Computed values

Task: estimate the LDA result for Bi replacing Te (BiTe) in a sheet of WTe2 (site fraction 1/24).
Answer: work function 5.1 eV

Task: estimate the r²SCAN result for a monoclinic Ag3Al(001) slab (space group C2/c, No. 15) (11.7 Å thick film).
Answer: work function 4.6 eV

Task: estimate the r²SCAN result for the (10-10) surface of LaZn5 (space group P6/mmm) (ending in half a plane of Zn over 2 Zn).
Answer: work function 4.2 eV

Task: estimate the r²SCAN+rVV10 result for a rhombohedral Ge2Te3(0001) slab (space group R-3m, No. 166).
Answer: work function 5.0 eV

Task: estimate the MS0 result for S replacing Te (STe) (next to 1 Ge and 2 Sb) in a sheet of GeSbTe3 (8.33% S-doped) (remark: doubtful).
Answer: work function 5.1 eV

Q: What does r²SCAN+rVV10 give for an orthorhombic PmHg2Te(010) slab (space group Cmcm, No. 63)?
A: The work function is 3.2 eV.

Task: estimate the r²SCAN result for a δ-AuSn(10-11) slab (space group P63/mmc, No. 194) (terminated by a half-occupied layer of Au over Sn).
Answer: work function 4.5 eV

Task: estimate the r²SCAN+rVV10 result for a tetragonal Zr4NiGa(101) slab (space group P4/mcc, No. 124) (6.1 Å thick film).
Answer: work function 3.7 eV

Task: estimate the AM05 result for a cubic Cs2WBr6(110) slab (space group Fm-3m, No. 225) (11.2 Å thick film).
Answer: work function 4.1 eV

Q: What does r²SCAN give for an orthorhombic Sr2PdNiAs4(110) slab (space group Amm2, No. 38) (7.8 Å thick film)?
A: The work function is 3.7 eV.

Task: estimate the r²SCAN+rVV10 result for an orthorhombic Tm2Hg(112) slab (space group Pnma, No. 62).
Answer: work function 3.6 eV

Q: What does r²SCAN give for a tetragonal BaAu3Ge(100) slab (space group P4/nmm, No. 129) (terminated by a half-occupied layer of BaAuGe over 2 Au)?
A: The work function is 3.3 eV.

Q: What does vdW-DF2 give for an orthorhombic AuAg5Zn6(010) slab (space group Cmmm, No. 65) (13.1 Å thick film)?
A: The work function is 4.8 eV.

Task: estimate the r²SCAN+rVV10 result for the (210) surface of AgCdSb (space group F-43m).
Answer: work function 4.5 eV

Task: estimate the r²SCAN result for a Zintl phase NaTl(100) slab.
Answer: work function 3.0 eV

Task: estimate the GGA-PBEsol result for a monoclinic SrFeAlTiN2(010) slab (space group P21/m, No. 11).
Answer: work function 3.0 eV